- Ni2GaAl3O8 (space group No. 20): DFT-r2SCAN magnetic moment 0.00 μB/formula unit
- tin dioxide (space group No. 12): DFT-r2SCAN net magnetic moment 0.00 μB per formula unit
- TlFeF6 (space group P-31c): r2SCAN+U total magnetic moment 0.00 μB per formula unit
- lithium vanadium fluorophosphate (space group No. 2): r2SCAN+U (remark: the magnetic order is undecided) total magnetic moment 2.0 μB per formula unit
- K2Cu2SeS (space group No. 187): r2SCAN+rVV10 magnetic moment 0.00 μB per formula unit
- MnFe6PtN2 (space group P4/mmm): DFT-r2SCAN magnetic moment 20.45 μB per formula unit
- TiTa2C3 (space group Immm): DFT-r2SCAN net magnetisation per formula unit 0.00 Bohr magnetons
- MgHg4Cd3 (space group I4/mmm): DFT-r2SCAN total magnetic moment 0.00 μB per formula unit
- Y3InC2 (space group Cmcm): DFT-r2SCAN magnetic moment 0.00 μB/formula unit
- Rb2AgGaBr6 (space group No. 87): r2SCAN+rVV10 total spin moment per formula unit 0.00 μB
- SrFe2Al4Si2 (space group No. 123): DFT-r2SCAN net moment per formula unit 0.00 μB
- Sr7YCu8O16 (space group No. 139): r2SCAN+U total magnetic moment per formula unit 0.00 μB
- inverse spinel copper ferrite (space group No. 74): DFT-HSE06 magnetic moment per formula unit 1.00 μB
- Cs2K4CdP2Te (space group No. 166): DFT-r2SCAN total magnetic moment per formula unit 0.00 μB
- SrP2N4 (space group No. 46): DFT-r2SCAN total spin moment 0.00 μB per formula unit
- cubic perovskite calcium ferrate(IV): r2SCAN+SOC total magnetic moment 3.65 μB per formula unit
- Cu2SeSO8 (space group Amm2): HSE06+D3(BJ) (remark: another spin order may be lower) magnetic moment per formula unit 2.00 μB
- HfSiTe (space group P4/ncc): r2SCAN+D4 net magnetisation per formula unit 0.00 Bohr magnetons
- LaCr2SiGeC (space group P4mm): r2SCAN+SOC (remark: another spin order may be lower) total spin moment 3.57 μB per formula unit
- RbLuTa2O7 (space group No. 119): DFT-HSE06 net magnetic moment 0.00 μB/formula unit
- cesium calcium phosphate (space group No. 82): DFT-r2SCAN total magnetic moment 0.00 μB per formula unit
- Eu2IF3 (space group P-3m1): DFT-r2SCAN total magnetic moment per formula unit 14.00 μB
- LiFeAs2O7 (space group No. 5): DFT-PBE (remark: other calculations of this phase find no net moment) total spin moment per formula unit 5.00 μB
- LiBiO3 (space group Pccn): r2SCAN+rVV10 net moment per formula unit 0.00 μB
- RhZrNb2S6 (space group No. 182): DFT-r2SCAN net moment 0.00 μB/formula unit
- Fe2CoP (space group No. 82): DFT-PBE total magnetic moment 4.87 μB per formula unit
- LaCu3O6 (space group R3m): DFT-r2SCAN net moment per formula unit 0.00 μB
- Eu2NiP3 (space group No. 62): PBE+U (remark: another spin order may be lower) total spin moment 13.75 μB per formula unit
- Cs4VSiP4 (space group No. 84): DFT-r2SCAN (remark: the magnetic order is undecided) net magnetic moment 1.0 μB/formula unit
- Tl2SBr6 (space group No. 225): r2SCAN+rVV10 total magnetic moment 0.00 μB per formula unit
- CeEuAgTe3 (space group Cmcm): r2SCAN+rVV10 magnetic moment 8.00 μB/formula unit
- MgMnN2 (space group No. 122): DFT-r2SCAN net moment per formula unit 0.00 μB